Task: estimate the r²SCAN result for ordered Mo₀.₅W₀.₅GeSi (No. 38).
Answer: cell volume V 511.5 Å³ and number of atoms in the cell 36

Task: estimate the r2SCAN+rVV10 result for Be4 Cu1 N3 (No. 166).
Answer: cell volume V (hexagonal axes) 183.6 Å³, number of formula units Z 3 and volume per atom 7.650 Å³

Task: estimate the r2SCAN+rVV10 result for Re1 Se1 Te1 (No. 216).
Answer: cell volume V 1070 Å³ and number of formula units Z 16

Q: What does r²SCAN give for fergusonite YNbO4 (C2/c)?
A: The cell volume V is 295.4 Å³, the number of formula units Z is 4 and the volume per atom is 12.31 Å³.

Q: What does LDA give for Al1 Au4 (No. 87)?
A: The cell volume V (Z = 2) is 162.4 Å³.

Task: estimate the r²SCAN result for Co1 Si2 Ta1 (No. 58).
Answer: cell volume V 617.3 Å³ and number of atoms in the cell 48

Q: What does r²SCAN give for C2 Ta1 W1 (No. 187)?
A: The cell volume V is 43.85 Å³ and the number of atoms in the cell is 4.

Q: What does AM05 give for Al1 Bi2 O6 Sc1 (No. 187)?
A: The cell volume V (Z = 1) is 139.2 Å³.

Task: estimate the r²SCAN result for cadmium aluminate (CdAl₂O₄) (No. 160).
Answer: cell volume V (hexagonal axes) 454.4 Å³ and number of atoms in the cell 42

Task: estimate the PET-OMAD-S (machine-learned potential) result for Ge2 Nb1 Ti3 (No. 107).
Answer: cell volume V 190.8 Å³ and number of atoms in the cell 12

Q: What does GGA-PBEsol give for Hf1 Rb4 Se4 (No. 121)?
A: The cell volume V (Z = 2) is 874.0 Å³.

Task: estimate the PET-OMat-S (machine-learned potential) result for As1 Si1 Zr3 (No. 63).
Answer: cell volume V 421.2 Å³, number of atoms in the cell 20 and volume per atom 21.06 Å³

Q: What does HSE12 give for L12 TaCo3 (Pm-3m)?
A: The cell volume V is 45.90 Å³ and the number of formula units Z is 1.

Q: What does MACE-MPA-0 (machine-learned potential) give for Co1 Cr1 Ir2 (No. 123)?
A: The cell volume V (4 atoms) is 52.25 Å³ and the volume per atom is 13.06 Å³.

Task: estimate the r²SCAN result for Li2IrAs (F-43m).
Answer: cell volume V (Z = 4) 207.5 Å³

Q: What does LDA give for Be2 Hg1 O6 Zn3 (No. 156)?
A: The cell volume V is 124.9 Å³ and the number of formula units Z is 1.

Task: estimate the r²SCAN result for scheelite gadolinium arsenate.
Answer: cell volume V (Z = 4) 289.4 Å³

Q: What does MACE-MPA-0+D3(BJ) (machine-learned potential) give for BaMgTi2O6 (Pmm2)?
A: The cell volume V is 131.8 Å³ and the number of atoms in the cell is 10.

Task: estimate the HSE06 result for Li3 O8 V5 (No. 166).
Answer: cell volume V (hexagonal axes, 48 atoms) 440.2 Å³

Q: What does HSE06 give for Cd2 Hg1 Se4 Zn1 (No. 38)?
A: The cell volume V is 441.6 Å³ and the number of formula units Z is 2.

Task: estimate the r²SCAN result for Cs4Na2SbP (P-6m2).
Answer: cell volume V 337.9 Å³ and number of formula units Z 1

Q: What does SevenNet-l3i5 (machine-learned potential) give for Ge1 P6 Si2 Zn3 (No. 157)?
A: The cell volume V is 240.3 Å³, the number of formula units Z is 1 and the volume per atom is 20.03 Å³.

Q: What does HSE06 give for In1 Pd2 Sb1 Zr2 (No. 122)?
A: The cell volume V (24 atoms) is 509.7 Å³ and the volume per atom is 21.24 Å³.

Task: estimate the LDA result for alpha-boron oxide.
Answer: cell volume V (15 atoms) 128.5 Å³